First-principles data

## amorphous Al–Si–Sc–O–N (26.1 at.% Al, 10.9 at.% Si, 6.5 at.% Sc, 28.3 at.% O and 28.3 at.% N)
r2SCAN+rVV10 results
remark: a learned potential made the glass
amorphous limit of thermal conductivity (Cahill–Pohl) at room temperature: 1.4 W/mK
high-T Cahill-Watson-Pohl minimum thermal conductivity: 2.0 W/mK
longitudinal speed of sound: 8.44 km s⁻¹
shear wave velocity: 4.66 km s⁻¹

## amorphous GeSiAsSe (atomic ratio Ge:Si:As:Se = 19:22:7:52)
r2SCAN+rVV10 results
remark: a learned potential made the glass; its conductivities tend to be high
amorphous limit of thermal conductivity (Cahill–Pohl) at room temperature: 0.33 W/mK
high-T Cahill-Watson-Pohl minimum thermal conductivity: 0.34 W/mK
longitudinal speed of sound: 2.67 km s⁻¹
shear wave velocity: 1.47 km s⁻¹

## amorphous InAgGeTe (atomic ratio In:Ag:Ge:Te = 12:5:17:66)
r2SCAN+rVV10 results
remark: a learned potential made the glass; its conductivities tend to be high
amorphous limit of thermal conductivity (Cahill–Pohl) at room temperature: 0.27 W/mK
high-T Cahill-Watson-Pohl minimum thermal conductivity: 0.27 W/mK
longitudinal speed of sound: 2.42 km s⁻¹
shear wave velocity: 1.29 km s⁻¹

## amorphous Si85Ca15 oxynitride with 52% N
r2SCAN+rVV10 results
remark: a learned potential made the glass
amorphous limit of thermal conductivity (Cahill–Pohl) at room temperature: 1.4 W/mK
high-T Cahill-Watson-Pohl minimum thermal conductivity: 1.8 W/mK
longitudinal speed of sound: 8.09 km s⁻¹
shear wave velocity: 4.62 km s⁻¹

## amorphous Si–B–O–N (39.3 at.% Si, 3.4 at.% B, 4.6 at.% O and 52.7 at.% N)
r2SCAN+rVV10 results
remark: a learned potential made the glass
amorphous limit of thermal conductivity (Cahill–Pohl) at room temperature: 1.6 W/mK
high-T Cahill-Watson-Pohl minimum thermal conductivity: 2.4 W/mK
longitudinal speed of sound: 9.95 km s⁻¹
shear wave velocity: 5.76 km s⁻¹

## amorphous BN (atomic ratio B:N = 68:32, density 3.021 g/cm³)
r2SCAN+rVV10 results
remark: a learned potential made the glass
amorphous limit of thermal conductivity (Cahill–Pohl) at room temperature: 1.9 W/mK
high-T Cahill-Watson-Pohl minimum thermal conductivity: 5.1 W/mK
longitudinal speed of sound: 14.3 km s⁻¹
shear wave velocity: 8.81 km s⁻¹

## amorphous Si–Mg–O (21.6 at.% Si, 17.6 at.% Mg and 60.8 at.% O)
r2SCAN+rVV10 results
remark: a learned potential made the glass
amorphous limit of thermal conductivity (Cahill–Pohl) at room temperature: 1.2 W/mK
high-T Cahill-Watson-Pohl minimum thermal conductivity: 1.4 W/mK
longitudinal speed of sound: 6.44 km s⁻¹
shear wave velocity: 3.56 km s⁻¹

## amorphous GeS (atomic ratio Ge:S = 32:68)
r2SCAN+rVV10 results
remark: a learned potential made the glass; its conductivities tend to be high
amorphous limit of thermal conductivity (Cahill–Pohl) at room temperature: 0.31 W/mK
high-T Cahill-Watson-Pohl minimum thermal conductivity: 0.32 W/mK
longitudinal speed of sound: 2.51 km s⁻¹
shear wave velocity: 1.41 km s⁻¹

## amorphous In2O3
r2SCAN+rVV10 results
remark: a learned potential made the glass
amorphous limit of thermal conductivity (Cahill–Pohl) at room temperature: 0.88 W/mK
high-T Cahill-Watson-Pohl minimum thermal conductivity: 0.98 W/mK
longitudinal speed of sound: 5.03 km s⁻¹
shear wave velocity: 2.45 km s⁻¹

## amorphous Ge16Se75Te9
r2SCAN+rVV10 results
remark: a learned potential made the glass; its conductivities tend to be high
amorphous limit of thermal conductivity (Cahill–Pohl) at room temperature: 0.24 W/mK
high-T Cahill-Watson-Pohl minimum thermal conductivity: 0.24 W/mK
longitudinal speed of sound: 2.08 km s⁻¹
shear wave velocity: 1.13 km s⁻¹

## amorphous Ti–Hf–Ta–O (20.4 at.% Ti, 9.9 at.% Hf, 2.6 at.% Ta and 67.1 at.% O)
r2SCAN+rVV10 results
remark: a learned potential made the glass
amorphous limit of thermal conductivity (Cahill–Pohl) at room temperature: 1.0 W/mK
high-T Cahill-Watson-Pohl minimum thermal conductivity: 1.2 W/mK
longitudinal speed of sound: 5.28 km s⁻¹
shear wave velocity: 2.77 km s⁻¹

## amorphous SiS (atomic ratio Si:S = 42:58)
r2SCAN+rVV10 results
remark: a learned potential made the glass; its conductivities tend to be high
amorphous limit of thermal conductivity (Cahill–Pohl) at room temperature: 0.46 W/mK
high-T Cahill-Watson-Pohl minimum thermal conductivity: 0.48 W/mK
longitudinal speed of sound: 3.67 km s⁻¹
shear wave velocity: 2.13 km s⁻¹

## amorphous Hf77La18Ba5 oxide
r2SCAN+rVV10 results
remark: a learned potential made the glass
amorphous limit of thermal conductivity (Cahill–Pohl) at room temperature: 0.81 W/mK
high-T Cahill-Watson-Pohl minimum thermal conductivity: 0.89 W/mK
longitudinal speed of sound: 4.48 km s⁻¹
shear wave velocity: 2.31 km s⁻¹

## amorphous Y–Hf–Zr–O–N (15.1 at.% Y, 12 at.% Hf, 11.6 at.% Zr, 43.4 at.% O and 17.7 at.% N)
r2SCAN+rVV10 results
remark: a learned potential made the glass
amorphous limit of thermal conductivity (Cahill–Pohl) at room temperature: 0.94 W/mK
high-T Cahill-Watson-Pohl minimum thermal conductivity: 1.1 W/mK
longitudinal speed of sound: 5.35 km s⁻¹
shear wave velocity: 2.76 km s⁻¹

## amorphous SiN0.562 (density 2.818 g/cm³)
r2SCAN+rVV10 results
remark: a learned potential made the glass
amorphous limit of thermal conductivity (Cahill–Pohl) at room temperature: 1.4 W/mK
high-T Cahill-Watson-Pohl minimum thermal conductivity: 1.9 W/mK
longitudinal speed of sound: 9.05 km s⁻¹
shear wave velocity: 5.12 km s⁻¹

## amorphous GeTeSe (atomic ratio Ge:Te:Se = 34:23:43)
r2SCAN+rVV10 results
remark: a learned potential made the glass; its conductivities tend to be high
amorphous limit of thermal conductivity (Cahill–Pohl) at room temperature: 0.27 W/mK
high-T Cahill-Watson-Pohl minimum thermal conductivity: 0.27 W/mK
longitudinal speed of sound: 2.30 km s⁻¹
shear wave velocity: 1.26 km s⁻¹

## amorphous Ti61Si39 oxide
r2SCAN+rVV10 results
remark: a learned potential made the glass
amorphous limit of thermal conductivity (Cahill–Pohl) at room temperature: 1.0 W/mK
high-T Cahill-Watson-Pohl minimum thermal conductivity: 1.2 W/mK
longitudinal speed of sound: 5.65 km s⁻¹
shear wave velocity: 3.09 km s⁻¹

## amorphous Si80P20 oxide
r2SCAN+rVV10 results
remark: a learned potential made the glass
amorphous limit of thermal conductivity (Cahill–Pohl) at room temperature: 0.99 W/mK
high-T Cahill-Watson-Pohl minimum thermal conductivity: 1.1 W/mK
longitudinal speed of sound: 5.37 km s⁻¹
shear wave velocity: 3.31 km s⁻¹

## amorphous Si–Ca–O–N (26.7 at.% Si, 13.8 at.% Ca, 44 at.% O and 15.5 at.% N)
r2SCAN+rVV10 results
remark: a learned potential made the glass
amorphous limit of thermal conductivity (Cahill–Pohl) at room temperature: 1.1 W/mK
high-T Cahill-Watson-Pohl minimum thermal conductivity: 1.4 W/mK
longitudinal speed of sound: 6.47 km s⁻¹
shear wave velocity: 3.58 km s⁻¹

## amorphous Si50Al37Mg13 oxide
r2SCAN+rVV10 results
remark: a learned potential made the glass
amorphous limit of thermal conductivity (Cahill–Pohl) at room temperature: 1.2 W/mK
high-T Cahill-Watson-Pohl minimum thermal conductivity: 1.4 W/mK
longitudinal speed of sound: 6.47 km s⁻¹
shear wave velocity: 3.69 km s⁻¹

## amorphous GaGeSbTe (atomic ratio Ga:Ge:Sb:Te = 6:13:28:53)
r2SCAN+rVV10 results
remark: a learned potential made the glass; its conductivities tend to be high
amorphous limit of thermal conductivity (Cahill–Pohl) at room temperature: 0.27 W/mK
high-T Cahill-Watson-Pohl minimum thermal conductivity: 0.27 W/mK
longitudinal speed of sound: 2.42 km s⁻¹
shear wave velocity: 1.33 km s⁻¹

## amorphous Ta–Ti–O (23.5 at.% Ta, 5.9 at.% Ti and 70.6 at.% O)
r2SCAN+rVV10 results
remark: a learned potential made the glass
amorphous limit of thermal conductivity (Cahill–Pohl) at room temperature: 0.80 W/mK
high-T Cahill-Watson-Pohl minimum thermal conductivity: 0.87 W/mK
longitudinal speed of sound: 4.21 km s⁻¹
shear wave velocity: 2.37 km s⁻¹

## amorphous Ti53Ta36Al11 oxide
r2SCAN+rVV10 results
remark: a learned potential made the glass
amorphous limit of thermal conductivity (Cahill–Pohl) at room temperature: 0.94 W/mK
high-T Cahill-Watson-Pohl minimum thermal conductivity: 1.0 W/mK
longitudinal speed of sound: 4.92 km s⁻¹
shear wave velocity: 2.64 km s⁻¹

## amorphous SnGeSe (atomic ratio Sn:Ge:Se = 14:17:69)
r2SCAN+rVV10 results
remark: a learned potential made the glass; its conductivities tend to be high
amorphous limit of thermal conductivity (Cahill–Pohl) at room temperature: 0.26 W/mK
high-T Cahill-Watson-Pohl minimum thermal conductivity: 0.26 W/mK
longitudinal speed of sound: 2.21 km s⁻¹
shear wave velocity: 1.21 km s⁻¹

## amorphous Si–K–P–Na–O (20.1 at.% Si, 12 at.% K, 4.8 at.% P, 3.2 at.% Na and 59.8 at.% O)
r2SCAN+rVV10 results
remark: a learned potential made the glass
amorphous limit of thermal conductivity (Cahill–Pohl) at room temperature: 0.77 W/mK
high-T Cahill-Watson-Pohl minimum thermal conductivity: 0.83 W/mK
longitudinal speed of sound: 4.38 km s⁻¹
shear wave velocity: 2.49 km s⁻¹

## amorphous AsTeSe (atomic ratio As:Te:Se = 40:33:27)
r2SCAN+rVV10 results
remark: a learned potential made the glass; its conductivities tend to be high
amorphous limit of thermal conductivity (Cahill–Pohl) at room temperature: 0.25 W/mK
high-T Cahill-Watson-Pohl minimum thermal conductivity: 0.25 W/mK
longitudinal speed of sound: 2.16 km s⁻¹
shear wave velocity: 1.14 km s⁻¹

## amorphous Si83Zr17 oxynitride with 16% N
r2SCAN+rVV10 results
remark: a learned potential made the glass
amorphous limit of thermal conductivity (Cahill–Pohl) at room temperature: 1.1 W/mK
high-T Cahill-Watson-Pohl minimum thermal conductivity: 1.3 W/mK
longitudinal speed of sound: 6.10 km s⁻¹
shear wave velocity: 3.54 km s⁻¹

## amorphous La60Zr40 oxynitride with 10% N
r2SCAN+rVV10 results
remark: a learned potential made the glass
amorphous limit of thermal conductivity (Cahill–Pohl) at room temperature: 0.80 W/mK
high-T Cahill-Watson-Pohl minimum thermal conductivity: 0.88 W/mK
longitudinal speed of sound: 4.85 km s⁻¹
shear wave velocity: 2.47 km s⁻¹

## amorphous GeTe (atomic ratio Ge:Te = 45:55)
r2SCAN+rVV10 results
remark: a learned potential made the glass; its conductivities tend to be high
amorphous limit of thermal conductivity (Cahill–Pohl) at room temperature: 0.30 W/mK
high-T Cahill-Watson-Pohl minimum thermal conductivity: 0.30 W/mK
longitudinal speed of sound: 2.54 km s⁻¹
shear wave velocity: 1.39 km s⁻¹

## amorphous Zr–Si–O (21.3 at.% Zr, 12 at.% Si and 66.7 at.% O)
r2SCAN+rVV10 results
remark: a learned potential made the glass
amorphous limit of thermal conductivity (Cahill–Pohl) at room temperature: 1.1 W/mK
high-T Cahill-Watson-Pohl minimum thermal conductivity: 1.2 W/mK
longitudinal speed of sound: 5.79 km s⁻¹
shear wave velocity: 3.15 km s⁻¹

## amorphous In–Sn–Zn–Al–O (26.3 at.% In, 7.1 at.% Sn, 3.5 at.% Zn, 2.4 at.% Al and 60.7 at.% O)
r2SCAN+rVV10 results
remark: a learned potential made the glass
amorphous limit of thermal conductivity (Cahill–Pohl) at room temperature: 0.94 W/mK
high-T Cahill-Watson-Pohl minimum thermal conductivity: 1.1 W/mK
longitudinal speed of sound: 5.15 km s⁻¹
shear wave velocity: 2.62 km s⁻¹

## amorphous Si95Al5 oxynitride with 44% N
r2SCAN+rVV10 results
remark: a learned potential made the glass
amorphous limit of thermal conductivity (Cahill–Pohl) at room temperature: 1.4 W/mK
high-T Cahill-Watson-Pohl minimum thermal conductivity: 1.8 W/mK
longitudinal speed of sound: 7.93 km s⁻¹
shear wave velocity: 4.65 km s⁻¹